Simulation summary

[optB88-vdW] monoclinic Zr3WSeTe7 (space group Pm, No. 6): cell volume V (12 atoms) = 363.2 Å³
[r2SCAN-L] cubic Ir4LaSr (space group F-43m, No. 216): cell volume V (24 atoms) = 465.3 Å³
[r2SCAN meta-GGA] cubic Hf3MgN4 (space group Pm-3m, No. 221): cell volume V = 90.24 Å³, number of atoms in the cell = 8
[r2SCAN meta-GGA] rhombohedral AlGa12InN14 (space group R3, No. 146): cell volume V (hexagonal axes) = 971.9 Å³, number of atoms in the cell = 84
[DFT-LDA] monoclinic GaAl2InP2Sb2 (space group Pm, No. 6): cell volume V = 199.9 Å³, number of atoms in the cell = 8, volume per atom = 24.99 Å³
[r2SCAN+rVV10] monoclinic Sc3CaNaTe6 (space group C2, No. 5): cell volume V = 664.6 Å³, number of formula units Z = 2
[GGA-PBE] fluorite-type lutetium dihydride: cell volume V = 126.3 Å³, number of atoms in the cell = 12
[MACE-MPA-0 (machine-learned potential)] orthorhombic TiSi2O6 (space group C222, No. 21): cell volume V = 286.7 Å³, number of atoms in the cell = 18
[rev-vdW-DF2] tetragonal Pt5Y2Si2 (space group P4/mmm, No. 123): cell volume V = 154.4 Å³, number of formula units Z = 1, volume per atom = 17.15 Å³
[HSE06 hybrid DFT] SrSnF6 (space group R-3m): cell volume V (hexagonal axes) = 337.9 Å³, number of formula units Z = 3, volume per atom = 14.08 Å³
[MACE-MPA-0 (machine-learned potential)] cubic AlCuRhTi (space group F-43m, No. 216): cell volume V = 226.3 Å³, number of formula units Z = 4
[PET-OMat-S+D3(BJ) (machine-learned potential)] monoclinic Ga2In4Te3Se3 (space group Cm, No. 8): cell volume V = 728.7 Å³, number of atoms in the cell = 24, volume per atom = 30.36 Å³